DFT results

| Compound | Space group | lab value | Method | Result |
|---|---|---|---|---|
| Ca(HSO<sub>4</sub>)<sub>2</sub>·H<sub>2</sub>O | C2 | - | r2SCAN+rVV10 | density 2.45 g/cm³; cohesive energy 4.37 eV/atom |
| Li<sub>2</sub>BaSnS<sub>4</sub> | I-42m | density 3.52 g/cm³ (tetragonal, calculated from X-ray cell) | r²SCAN | density 3.45 g/cm³; energy above competing phases -38 meV/atom; cohesive energy 3.99 eV/atom |
| Cu<sub>2</sub>VO<sub>4</sub> | I4<sub>1</sub>/amd | - | r²SCAN | density 5.14 g/cm³; energy above competing phases -7 meV/atom; cohesive energy 5.00 eV/atom; states at Fermi level 0.33 per eV per atom |
| NbPdZn<sub>2</sub> | Fm-3m | - | DFT-LDA | density 9.67 g/cm³; states at Fermi level 1.07 per eV per atom |
| Pt<sub>2</sub>Au<sub>3</sub>Al<sub>10</sub> | Immm | - | r²SCAN | density 7.80 g/cm³; energy above competing phases 2 meV/atom; cohesive energy 4.52 eV/atom; states at Fermi level 0.34 per eV per atom |
| ScTa2B4C | R-3m | - | GGA-PBEsol | density 9.87 g/cm³; states at Fermi level 0.22 per eV per atom |
| PdCl2 | Pnnm | PdCl2 (phase not stated): density 4.08 g/cm³ (291 K), cohesive energy 2.83 eV per atom (heats of formation) | GGA-PBE | density 3.04 g/cm³; energy above competing phases 26 meV/atom; cohesive energy 2.70 eV/atom |
| CoI<sub>6</sub> | I-4 | - | r2SCAN+U | density 2.85 g/cm³ |
| LiMgAgZn | F-43m | - | r²SCAN | density 5.15 g/cm³; energy above competing phases 66 meV/atom; cohesive energy 2.05 eV/atom; states at Fermi level 0.28 per eV per atom |
| potassium telluride | P-62m | K2Te (Fm-3m): cohesive energy 2.52 eV per atom (heats of formation); K2Te (fluorite, Fm-3m): density 2.52 g/cm³ (pycnometric) | r2SCAN+rVV10 | density 2.86 g/cm³; cohesive energy 2.65 eV/atom |
| K<sub>2</sub>TcOF<sub>4</sub> | P4/mmm | - | r²SCAN | density 3.25 g/cm³; cohesive energy 4.40 eV/atom |
| YMnPO | P4/nmm | - | r²SCAN | density 4.90 g/cm³; energy above competing phases -52 meV/atom; cohesive energy 5.60 eV/atom |